r²SCAN run on Rb2PtH6 [Fm-3m] finished: highest phonon frequency = 2131 cm-1, mean phonon frequency = 776 cm-1, Debye temperature of the mean phonon frequency = 1488 K, widest phonon gap = 816 cm-1, zero point energy = 144.3 meV/atom, isochoric specific heat at 298 K = 0.311 J/(g K)
r²SCAN run on α-Zn3P2 [P42/nmc] finished: highest phonon frequency = 371 cm-1, highest longitudinal phonon frequency at gamma = 364 cm-1, mean phonon frequency = 185 cm-1, Debye temperature of the mean phonon frequency = 354 K, widest phonon gap = 18 cm-1, zero point energy = 34.3 meV/atom; vs measured: Debye temperature = 320 K (tetragonal)
r²SCAN run on Ru2InSr6O12 [C2/m] (remark: has imaginary modes; may be too low, without LO-TO splitting) finished: highest phonon frequency = 792 cm-1
r2SCAN+rVV10 run on CaSnS2 [P21/m] finished: highest phonon frequency = 335 cm-1, highest longitudinal phonon frequency at gamma = 335 cm-1, mean phonon frequency = 167 cm-1, Debye temperature of the mean phonon frequency = 321 K, widest phonon gap = 0 cm-1, zero point energy = 31.1 meV/atom
r²SCAN run on InAg2Mg [Fm-3m] finished: highest phonon frequency = 218 cm-1, mean phonon frequency = 116 cm-1, Debye temperature of the mean phonon frequency = 223 K, widest phonon gap = 62 cm-1, zero point energy = 21.6 meV/atom, isochoric specific heat at 298 K = 0.272 J/(g K)
r²SCAN run on matlockite-type BaClF [P4/nmm] finished: highest phonon frequency = 337 cm-1, highest longitudinal phonon frequency at gamma = 337 cm-1, mean phonon frequency = 155 cm-1, Debye temperature of the mean phonon frequency = 298 K, widest phonon gap = 0 cm-1, zero point energy = 28.9 meV/atom
r2SCAN+U run on V7SrO12 [C2/m] (remark: has imaginary modes; may be too low, without LO-TO splitting) finished: highest phonon frequency = 624 cm-1
r²SCAN run on IrSbS [Pca21] finished: highest phonon frequency = 365 cm-1, mean phonon frequency = 213 cm-1, Debye temperature of the mean phonon frequency = 408 K, widest phonon gap = 28 cm-1, zero point energy = 39.6 meV/atom, isochoric specific heat at 298 K = 0.196 J/(g K)
r2SCAN+rVV10 run on Na3SbSe3 [P213] finished: highest phonon frequency = 236 cm-1, highest longitudinal phonon frequency at gamma = 236 cm-1, mean phonon frequency = 123 cm-1, Debye temperature of the mean phonon frequency = 236 K, widest phonon gap = 12 cm-1, zero point energy = 22.9 meV/atom
r²SCAN run on ScSe2 [C2/m] finished: highest phonon frequency = 297 cm-1, mean phonon frequency = 162 cm-1, Debye temperature of the mean phonon frequency = 310 K, widest phonon gap = 0 cm-1, zero point energy = 30.1 meV/atom, isochoric specific heat at 298 K = 0.348 J/(g K)
r²SCAN run on Ni7CoSi8 [P-1] finished: highest phonon frequency = 423 cm-1, mean phonon frequency = 267 cm-1, Debye temperature of the mean phonon frequency = 513 K, widest phonon gap = 0 cm-1, zero point energy = 49.7 meV/atom, isochoric specific heat at 298 K = 0.495 J/(g K)
r²SCAN run on BaBr2F8 [I-4] finished: highest phonon frequency = 576 cm-1, highest longitudinal phonon frequency at gamma = 576 cm-1, mean phonon frequency = 223 cm-1, Debye temperature of the mean phonon frequency = 428 K, widest phonon gap = 84 cm-1, zero point energy = 41.5 meV/atom
r²SCAN run on PdSrF5 [C2/c] finished: highest phonon frequency = 648 cm-1, highest longitudinal phonon frequency at gamma = 648 cm-1, mean phonon frequency = 244 cm-1, Debye temperature of the mean phonon frequency = 468 K, widest phonon gap = 25 cm-1, zero point energy = 45.4 meV/atom
r²SCAN run on SrMg2As2O8 [P-1] finished: highest phonon frequency = 925 cm-1, highest longitudinal phonon frequency at gamma = 925 cm-1, mean phonon frequency = 398 cm-1, Debye temperature of the mean phonon frequency = 763 K, widest phonon gap = 199 cm-1, zero point energy = 74.0 meV/atom
r²SCAN run on PdHgP2O7 [C2/c] finished: highest phonon frequency = 1184 cm-1, mean phonon frequency = 469 cm-1, Debye temperature of the mean phonon frequency = 900 K, widest phonon gap = 133 cm-1, zero point energy = 87.3 meV/atom, isochoric specific heat at 298 K = 0.379 J/(g K)
r2SCAN+rVV10 run on Ge2Te3 [P-31m] finished: highest phonon frequency = 271 cm-1, mean phonon frequency = 114 cm-1, Debye temperature of the mean phonon frequency = 218 K, widest phonon gap = 37 cm-1, zero point energy = 21.2 meV/atom, isochoric specific heat at 298 K = 0.229 J/(g K)
r2SCAN+rVV10 run on CdRb4Br6 [R-3c] finished: highest phonon frequency = 151 cm-1, highest longitudinal phonon frequency at gamma = 151 cm-1, mean phonon frequency = 82 cm-1, Debye temperature of the mean phonon frequency = 157 K, widest phonon gap = 0 cm-1, zero point energy = 15.2 meV/atom
r²SCAN run on SrP3 [C2/m] (remark: may be too low, without LO-TO splitting) finished: highest phonon frequency = 447 cm-1
r2SCAN+rVV10 run on Zn2GeTe4 [I-42m] finished: highest phonon frequency = 238 cm-1, highest longitudinal phonon frequency at gamma = 233 cm-1, mean phonon frequency = 127 cm-1, Debye temperature of the mean phonon frequency = 243 K, widest phonon gap = 23 cm-1, zero point energy = 23.6 meV/atom
r2SCAN+U run on SnMn2Sr2O8 [C2/m] finished: highest phonon frequency = 679 cm-1, highest longitudinal phonon frequency at gamma = 674 cm-1, mean phonon frequency = 362 cm-1, Debye temperature of the mean phonon frequency = 695 K, widest phonon gap = 0 cm-1, zero point energy = 67.4 meV/atom
r2SCAN+rVV10 run on Ca2Ba2SbAsO [I4mm] finished: highest phonon frequency = 376 cm-1, highest longitudinal phonon frequency at gamma = 343 cm-1, mean phonon frequency = 151 cm-1, Debye temperature of the mean phonon frequency = 289 K, widest phonon gap = 0 cm-1, zero point energy = 28.0 meV/atom
r²SCAN run on Ga2SiS [I-42d] finished: highest phonon frequency = 418 cm-1, highest longitudinal phonon frequency at gamma = 418 cm-1, mean phonon frequency = 224 cm-1, Debye temperature of the mean phonon frequency = 430 K, widest phonon gap = 59 cm-1, zero point energy = 41.7 meV/atom
r²SCAN run on Sc3Ba4O10 [I4/mmm] (remark: has imaginary modes; may be too low, without LO-TO splitting) finished: highest phonon frequency = 669 cm-1
r²SCAN run on Mg2Cu3SbO6 [R-3c] finished: highest phonon frequency = 774 cm-1, highest longitudinal phonon frequency at gamma = 774 cm-1, mean phonon frequency = 359 cm-1, Debye temperature of the mean phonon frequency = 689 K, widest phonon gap = 39 cm-1, zero point energy = 66.8 meV/atom